SnIn3 (I4/mmm) / r²SCAN+rVV10 (remark: doubtful: it includes the strain energy of another functional's geometry) / mixing energy relative to In and Sn in the I4/mmm structure 4.872 meV/atom